Computed values

Ga2PSb [R-3m] by GGA-PBE => volume of the unit cell (hexagonal axes) 248.4 Å³, number of atoms in the cell 12, volume per atom 20.70 Å³
Li6LaYP4 [P2/m] by GGA-PBE => unit cell volume (Z = 1) 203.1 Å³
NaInB2N2 [P6_3/mmc] by r²SCAN => cell volume V 418.6 Å³, number of atoms in the cell 24, volume per atom 17.44 Å³
FeRuF6 [R-3] by r²SCAN => unit-cell volume (hexagonal axes, Z = 3) 298.6 Å³
LaIrZn [P-6m2] by PET-MAD-S 1.6 (machine-learned potential) => cell volume 65.14 Å³, number of atoms in the cell 3
ZrTiSn2S8 [C2/m] by PET-OMAD-S (machine-learned potential) => cell volume V 527.5 Å³, number of formula units Z 2, volume per atom 21.98 Å³
Ce3N2Te2 [C2/m] by r²SCAN => cell volume (14 atoms) 347.5 Å³
Pt6AgB3 [Cm] by r²SCAN => volume of the unit cell (20 atoms) 277.4 Å³